First-principles data

[r²SCAN] Nd3InS6 (Pnnm): high-frequency dielectric constant = 7.40, ε_ion = 15.7, index of refraction (n) = 2.72, Δn = 0.077, sub-gap reflectivity R = 0.214, electronic polarizability αe = 37.5 Å³ per formula unit
[HSE06] Ag3BO3 (R-3c): high-frequency dielectric constant = 4.43, index of refraction (n) = 2.11, Δn = 0.135, sub-gap reflectivity R = 0.127, electronic polarizability αe = 12.2 Å³ per formula unit
[HSE06] CaAl4O7 (Pmn21): high-frequency dielectric constant = 2.54, index of refraction (n) = 1.59, Δn = 0.017, sub-gap reflectivity R = 0.053, electronic polarizability αe = 12.9 Å³ per formula unit [measured: CaAl4O7 (C2/c): refractive index 1.64 (single crystal, approximate, 0.4% Nd); CaAl4O7 (monoclinic, C2/c): size of the birefringence 0.035 (single crystal, at 589 nm)]
[HSE06] LiCaPO4 (P31c): high-frequency dielectric constant = 2.59, index of refraction (n) = 1.61, Δn = 0.007, sub-gap reflectivity R = 0.055, electronic polarizability αe = 6.69 Å³ per formula unit